Simulation summary

[DFT-PBEsol] monoclinic Ba₃Pb₂S₆Sn (C2, no. 5): cell volume V = 684.8 Å³, number of formula units Z = 2
[DFT-r2SCAN] tetragonal HLiSc (P4/nmm, no. 129): cell volume V = 94.14 Å³, number of atoms in the cell = 6
[DFT-r2SCAN] monoclinic BO₃Rh (C2/c, no. 15): cell volume V (Z = 8) = 362.0 Å³, volume per atom = 9.050 Å³
[DFT (LDA)] cubic TiS2 (Fd-3m): cell volume V (48 atoms) = 855.3 Å³, volume per atom = 17.82 Å³
[DFT-r2SCAN] Pb3Sn3STe5 (Pmmm): cell volume V = 388.7 Å³, number of atoms in the cell = 12
[DFT-r2SCAN] orthorhombic BMoNi (Pnma, no. 62): cell volume V (Z = 4) = 122.4 Å³
[AM05] AlGaH6 (Imma): cell volume V = 393.3 Å³, number of formula units Z = 4
[r2SCAN+rVV10] orthorhombic AcBa₂CuSe₄ (Cmc2₁, no. 36): cell volume V (Z = 4) = 992.3 Å³, volume per atom = 31.01 Å³
[DFT-r2SCAN] SnSi4CGe4 (P1): cell volume V (Z = 1) = 197.0 Å³
[MACE-MPA-0 (machine-learned potential)] bcc sodium: cell volume V = 73.23 Å³, number of atoms in the cell = 2
[r2SCAN+rVV10] hexagonal Sb₃YZn₃ (P6₃/mmc, no. 194): cell volume V = 361.6 Å³, number of formula units Z = 2, volume per atom = 25.83 Å³
[DFT-r2SCAN] monoclinic Al₃As₂Sb (Cm, no. 8): cell volume V (24 atoms) = 598.6 Å³, volume per atom = 24.94 Å³
[DFT-r2SCAN] cubic Co₇Si₄Ti₄ (P4̄3m, no. 215): cell volume V (Z = 1) = 181.1 Å³
[DFT-r2SCAN] tetragonal Mn₂NNiPt (P4/mmm, no. 123): cell volume V = 59.15 Å³, number of formula units Z = 1
[DFT-r2SCAN] orthorhombic sodium yttrium borohydride (Cmcm, no. 63): cell volume V (Z = 4) = 923.1 Å³
[DFT-r2SCAN] Nb3VCN3 (Pmm2): cell volume V = 83.37 Å³, number of formula units Z = 1, volume per atom = 10.42 Å³
[DFT-r2SCAN] monoclinic CsLaNbO₇Ta (Cm, no. 8): cell volume V = 690.4 Å³, number of formula units Z = 4, volume per atom = 15.69 Å³
[DFT-PBEsol] trigonal Al₂AsInP₄ (P3m1, no. 156): cell volume V = 176.0 Å³, number of formula units Z = 1
[DFT-HSE06] rhombohedral CaIrLa₂ (R3̄m, no. 166): cell volume V (hexagonal axes, Z = 3) = 461.8 Å³
[DFT-PBE] tetragonal Fe₂Ni (I4/mmm, no. 139): cell volume V (Z = 2) = 68.72 Å³
[DFT-r2SCAN] tetragonal GaNbO₆Sr₂ (I4/m, no. 87): cell volume V = 245.2 Å³, number of formula units Z = 2
[DFT-r2SCAN] cubic AlCo₄PSi₆ (P4̄3m, no. 215): cell volume V (Z = 1) = 152.3 Å³
[PET-MAD-S 1.6 (machine-learned potential)] CsCl-type ruthenium aluminide: cell volume V = 26.48 Å³, number of formula units Z = 1
[DFT (LDA)] tetragonal GaIn₃S₄ (I4̄2m, no. 121): cell volume V = 359.8 Å³, number of atoms in the cell = 16
[DFT-PBEsol] rhombohedral Cd₃HgSeTe₃ (R3m, no. 160): cell volume V (hexagonal axes) = 785.5 Å³, number of formula units Z = 3
[MACE-MPA-0 (machine-learned potential)] monoclinic scandium niobate (P2₁/c, no. 14): cell volume V (12 atoms) = 135.2 Å³, volume per atom = 11.26 Å³
[DFT-HSE06] rhombohedral Ni₂O₆SbSc (R3, no. 146) (remark: not the ground state): cell volume V (hexagonal axes, Z = 3) = 324.5 Å³, volume per atom = 10.82 Å³
[MACE-MPA-0 (machine-learned potential)] B20 manganese monosilicide: cell volume V = 94.13 Å³, number of formula units Z = 4, volume per atom = 11.77 Å³
[DFT (LDA)] orthorhombic Ba₄SeTe₃ (Pmmm, no. 47): cell volume V = 312.5 Å³, number of formula units Z = 1
[DFT-r2SCAN] FePd4CuGa2 (P4/mmm): cell volume V = 111.4 Å³, number of atoms in the cell = 8, volume per atom = 13.92 Å³
[DFT-r2SCAN] tetragonal Al₃IrOs (I4mm, no. 107): cell volume V (10 atoms) = 137.0 Å³
[DFT-HSE06] cubic In₃Se₄ (Fd3̄m, no. 227): cell volume V = 1552 Å³, number of formula units Z = 8, volume per atom = 27.71 Å³